r2SCAN+rVV10 gives P-62m Pd2Si(11-21) on P3121 GaPO4(10-10) a smallest cross-interface atomic separation of 1.72 Å and an interfacial dipole of -0.312 eV.

r2SCAN+rVV10 gives YCoB (space group P4/nmm) a Vzz(B) of 0.72 ×10²¹ V/m², a (Vxx − Vyy)/Vzz at the B site of 0.00, a magnitude of e²qQ/h at the B site of 0.705 MHz and a highest B NQR frequency of 0.353 MHz.

r2SCAN+D3(BJ) predicts that pyrophyllite dehydroxylate (Al2Si4O11) (-0.75% uniaxial strain along [010]) has a minimum optical phonon frequency ω_min at the Γ point (imaginary modes negative) of 72.52 cm⁻¹.

r2SCAN+rVV10 predicts that BiNi2Te2 (space group P63/mmc) has an absorption cross section per unit volume of a small sphere in water from 400 to 700 nm of 15 μm²/μm³ and an absorption cross section per unit volume of a small sphere in water from 700 to 1350 nm of 5.2 μm²/μm³.

r²SCAN predicts that Ba2PdPoO6 (space group Fm-3m) has an energy above the convex hull of 0.0 meV/atom, a cohesive energy per atom of 4.55 eV per atom, a density ρ of 7.73 g/cm^3 and a formation energy with SOC of -1.740 eV per atom.

r²SCAN gives CaAuGaAl (space group C2/m) (remark: metallic, and in good metals electrons carry most of the heat) a bulk-to-shear modulus ratio of 1.63, a longitudinal sound velocity vL of 4.46 km s⁻¹, a shear-wave speed cs of 2.59 km s⁻¹, a mean sound velocity vm of 2.88 km s⁻¹, a θD of 317 K and an amorphous limit of the lattice thermal conductivity of 0.74 W/mK.

r2SCAN+rVV10 gives CdSnSbP (space group I212121) (at 300 K) a frequency at 50% cumulative lattice thermal conductivity for 100 nm grains of 41 cm⁻¹ and a frequency at 90% cumulative lattice thermal conductivity for 100 nm grains of 101 cm⁻¹.

r²SCAN gives La2CeN3 (space group C2/c) an average QTAIM charge of La of 1.75 e, an average QTAIM charge of Ce of 1.86 e and an average QTAIM charge of N of -1.78 e.

r2SCAN+rVV10 predicts that Tl2InSnBr5 (space group Cmc21) has a Vzz(In) of -4.82 ×10²¹ V/m², a (Vxx − Vyy)/Vzz at the In site of 0.88, a magnitude of e²qQ/h at the In site of 89.9 MHz, a highest In NQR frequency of 14.0 MHz, a Vzz(Sn) of -2.15 ×10²¹ V/m² and a (Vxx − Vyy)/Vzz at the Sn site of 0.25.

r²SCAN gives YbNi2Ge (space group P63/mmc) a ρλ along the worst axis of 12.5 ×10⁻¹⁶ Ω m².

r2SCAN+rVV10+SOC gives InGa2TeSSe (space group Cm) an excess enthalpy over a mechanical mixture of Cm InGa2Te2Se and Cm InGa2S2Se of 10.52 meV/atom.

r²SCAN predicts that ScNi4Zn2 (space group I4/mmm) has a bulk modulus B of 154 GPa.

r2SCAN+rVV10 with HSE06 band edges gives Im-3m Na(100) on Fm-3m MgO(100) (remark: this method failed a lab check: a barrier's change between two metals on one substrate) an Ec − EF at the interface of 2.22 eV and an EF − Ev at the interface of 4.47 eV.

r2SCAN+rVV10 predicts that a nickel-for-zinc substitution (Ni_Zn) (next to 4 Ag and 8 Zn) in Ag4Zn5 (space group I4/mmm) (1 in 15) has an energy of substitution of 0.18 eV.

r²SCAN gives a dilute Cu impurity in hcp Er (remark: it replaces Er) a heat of solution with respect to the pure elemental solute of 1.18 eV, a dissolution energy at saturation of 1.78 eV and a volume change of the host lattice of -24.0 Å³ per solute atom.

r²SCAN gives ZrSe (space group P63/mmc) a computed energy band gap of 0.00 eV.

r²SCAN predicts that ordered Cd0.4Hg0.6S (space group R3m) has a minimum optical phonon frequency ω_min at the Γ point (imaginary modes negative) of 18.81 cm⁻¹.

HSE06+D3(BJ) gives TiSe2 (space group P63mc) a minimum optical phonon frequency ω_min at the Γ point (imaginary modes negative) of 30.06 cm⁻¹.

r²SCAN predicts that La3CuO6 (space group P2/m) has an average electron effective mass of 2.20 m0.

r²SCAN predicts that SrPd2Bi (space group Pna21) has a closest Pd–Bi contact distance of 2.73 Å and a closest Sr–Pd contact distance of 3.16 Å.

r²SCAN gives Mg2Cd2TeSe3 (space group C2) a powder d_eff of 13.4 pm/V, a d_max for E(2ω) ∥ E(ω) of 18.5 pm/V and a Miller δ of 0.156 pm/V.

r2SCAN+rVV10 predicts that Tb4OsCl4 (space group C2/c) has a density of states effective mass for electrons of 5.5 m0, an effective DOS Nc (T = 300 K) of 3.2e+20 per cm³, a ΔE to next CB of 0.00 eV, a mh of 1.7 m0, a density of states effective mass of holes of 4.1 m0 and a valence-band effective DOS at 300 K of 2.1e+20 per cm³.

r2SCAN+rVV10 predicts that La6P2NSe3 (space group C2/m) has a density of states at the Fermi energy of 0.40 per eV per atom.

WC predicts that Pd5AuCu2 (space group I4/mmm) has a DOS near EF (about ±0.2 eV) of 0.886 states/eV per atom.